Ag2ScLa (space group P4/mmm) was studied in r²SCAN (remark: metallic, and in good metals electrons carry most of the heat), where its ratio of bulk to shear moduli (K/G) equals 2.74, its longitudinal speed of sound equals 3.76 km s⁻¹, its transverse elastic wave velocity v_t equals 1.86 km s⁻¹, its Debye sound velocity v_D equals 2.09 km s⁻¹, its Debye temperature θ_D equals 218 K and its minimum phonon thermal conductivity equals 0.51 W/(m K).

Within r²SCAN, Y2AgZn7 (space group P-4m2) (remark: metallic, and in good metals electrons carry most of the heat) is found to have a ratio of bulk to shear moduli (K/G) of 3.07, a longitudinal speed of sound of 4.24 km s⁻¹, a transverse elastic wave velocity v_t of 2.02 km s⁻¹, a Debye sound velocity v_D of 2.27 km s⁻¹, a Debye temperature θ_D of 258 K and a minimum phonon thermal conductivity of 0.67 W/(m K).

Within r2SCAN+rVV10, CsRuN6H18Cl4O8 (space group R-3) is found to have a ratio of bulk to shear moduli (K/G) of 2.97, a longitudinal speed of sound of 3.61 km s⁻¹, a transverse elastic wave velocity v_t of 1.74 km s⁻¹, a Debye sound velocity v_D of 1.96 km s⁻¹, a Debye temperature θ_D of 263 K and a minimum phonon thermal conductivity of 0.81 W/(m K).

Au2MgSc2 (space group P4/mbm) was studied in r²SCAN (remark: metallic, and in good metals electrons carry most of the heat), where its ratio of bulk to shear moduli (K/G) equals 3.14, its longitudinal speed of sound equals 4.05 km s⁻¹, its transverse elastic wave velocity v_t equals 1.91 km s⁻¹, its Debye sound velocity v_D equals 2.15 km s⁻¹, its Debye temperature θ_D equals 235 K and its minimum phonon thermal conductivity equals 0.59 W/(m K).